Simulation summary

With rev-vdW-DF2, we obtain for AgIrS2 (P-3m1) a unit cell volume of 70.40 Å³ and a number of formula units Z of 1.
With r2SCAN+D3(BJ), we obtain for chalcopyrite CuAlSe2 (I-42d) a cell volume V (Z = 4) of 340.1 Å³ and a volume per atom of 21.26 Å³.
With r2SCAN+rVV10, we obtain for TaMnFe3Ge (P63mc) a unit-cell volume (12 atoms) of 155.4 Å³.
With PET-MAD-S 1.6 (machine-learned potential), we obtain for NiAs-type barium monoxide (P6₃/mmc) a cell volume of 82.37 Å³ and a number of atoms in the cell of 4.
With PET-OMAD-S (machine-learned potential), we obtain for GeSi₅ (Imm2) a unit cell volume (Z = 2) of 244.9 Å³.
Calculations on BeZn₃SSe₃ (P3m1) with r2SCAN+D4 yield a cell volume V (Z = 1) of 162.8 Å³ and a volume per atom of 20.35 Å³.
Calculations on WP (I41md) with DFT (r2SCAN) yield a volume of the conventional unit cell (8 atoms) of 115.8 Å³.
With DFT-PBE, we obtain for Ta₂O₅ (tantalum(V) oxide) (Cmmm) a unit cell volume of 197.4 Å³ and a number of formula units Z of 2.
Calculations on V₃Se₂ (I4/mmm) with r2SCAN+D3(BJ) yield a cell volume (10 atoms) of 161.2 Å³.
Calculations on MoReS₄ (Pm) with r2SCAN+D3(BJ) yield a unit-cell volume of 214.7 Å³ and a number of formula units Z of 2.
Calculations on Li₂In₄Bi₂Se₃S (C2) with DFT (r2SCAN) yield a cell volume V of 704.9 Å³, a number of formula units Z of 2 and a volume per atom of 29.37 Å³.
With DFT-PBEsol, we obtain for Ga₃BNAs₃ (Pmm2) a volume of the unit cell of 136.6 Å³ and a number of formula units Z of 1.
Calculations on Cu₃Sn₄O₁₂ (Im3̄) with DFT-PBEsol yield a unit-cell volume of 440.2 Å³, a number of atoms in the cell of 38 and a volume per atom of 11.58 Å³.
With DFT (r2SCAN), we obtain for PtAl (Fm3̄m) a unit cell volume of 132.3 Å³ and a number of atoms in the cell of 8.
With DFT (r2SCAN), we obtain for Ga₂BN₃ (R3) a volume of the unit cell (hexagonal axes, Z = 6) of 339.0 Å³.
With PET-OMAD-S (machine-learned potential), we obtain for HgZnS₂ (I4̄2d) a conventional cell volume of 351.7 Å³, a number of formula units Z of 4 and a volume per atom of 21.98 Å³.
With r2SCAN+rVV10, we obtain for CaPdCl4 (P-421m) a volume of the conventional unit cell (12 atoms) of 305.9 Å³.
With hybrid DFT (HSE06), we obtain for VCrIr₆ (P4/mmm) a cell volume (Z = 1) of 109.6 Å³ and a volume per atom of 13.70 Å³.
With DFT (r2SCAN), we obtain for FeSi-type ruthenium monosilicide a conventional cell volume (Z = 4) of 104.4 Å³ and a volume per atom of 13.05 Å³.
Calculations on Al₃In₂P₄Sb (P1) with hybrid DFT (HSE06) yield a conventional cell volume of 239.8 Å³, a number of formula units Z of 1 and a volume per atom of 23.98 Å³.
With PBE+D3(BJ), we obtain for NbMoS₂Se₂ (P6̄m2) a volume of the conventional unit cell (Z = 1) of 114.5 Å³ and a volume per atom of 19.09 Å³.
With PET-MAD-S 1.6 (machine-learned potential), we obtain for Au₃Mg₂Cu₂ (I4mm) a volume of the conventional unit cell of 225.1 Å³ and a number of formula units Z of 2.
With DFT (r2SCAN), we obtain for Y₂RuZn (P4/mmm) a cell volume V (4 atoms) of 83.36 Å³.
With revTPSS, we obtain for YSi2 (P6/mmm) a unit cell volume of 56.10 Å³ and a number of atoms in the cell of 3.